{"compound": "NbPt₂SSe₅", "space_group": "P3m1", "method": "PBEsol+DMFT", "electronic heat capacity coefficient γ [mJ/(mol K²)]": 8.100}
{"compound": "ScZr₁₂Zn₃", "space_group": "P4/mmm", "method": "r²SCAN", "energy above hull [meV/atom]": 61, "cohesive energy [eV/atom]": 4.87, "states at Fermi level [per eV per atom]": 0.95, "unenhanced Sommerfeld coefficient [mJ/(mol K²)]": 35.8, "density [g/cm³]": 6.53}
{"compound": "LaNiBN", "space_group": "P4/nmm", "method": "r²SCAN", "vibrational entropy (50 K) [J/(mol K)]": 6.0, "vibrational entropy (100 K) [J/(mol K)]": 24.4, "vibrational entropy (200 K) [J/(mol K)]": 62.0, "vibrational entropy (298 K) [J/(mol K)]": 91.6, "vibrational entropy (600 K) [J/(mol K)]": 153.2, "vibrational entropy (1000 K) [J/(mol K)]": 202.0}
{"compound": "HfNiIrGa", "space_group": "I-4m2", "method": "r²SCAN", "energy above hull [meV/atom]": 55, "cohesive energy [eV/atom]": 5.94, "states at Fermi level [per eV per atom]": 0.33, "unenhanced Sommerfeld coefficient [mJ/(mol K²)]": 3.08, "density [g/cm³]": 14.05, "formation energy with spin-orbit coupling [eV/atom]": -0.691}
{"compound": "CrIr₄", "system": "(110)-oriented film, about 8 Å thick ({210} on the underlying cubic axes), with Ni for the outermost Ir", "method": "PBEsol+DMFT", "electronic heat capacity coefficient γ [mJ/(mol K²)]": 29.840}
{"compound": "BaPt₂In₅", "space_group": "Immm", "method": "r²SCAN", "energy above hull [meV/atom]": 0.0, "cohesive energy [eV/atom]": 3.85, "states at Fermi level [per eV per atom]": 0.27, "unenhanced Sommerfeld coefficient [mJ/(mol K²)]": 5.20, "density [g/cm³]": 9.35, "formation energy with spin-orbit coupling [eV/atom]": -0.659}
{"compound": "Zr₂Cr₄Ge₃C₃", "space_group": "C2/c", "method": "r²SCAN", "energy above hull [meV/atom]": 10, "cohesive energy [eV/atom]": 5.33, "states at Fermi level [per eV per atom]": 0.46, "unenhanced Sommerfeld coefficient [mJ/(mol K²)]": 13.1, "density [g/cm³]": 6.91}
{"compound": "Zr6PtC4", "space_group": "Cmcm", "method": "r²SCAN", "energy above hull [meV/atom]": 0.0, "cohesive energy [eV/atom]": 7.39, "states at Fermi level [per eV per atom]": 0.29, "unenhanced Sommerfeld coefficient [mJ/(mol K²)]": 7.6, "density [g/cm³]": 7.84, "formation energy with spin-orbit coupling [eV/atom]": -1.005}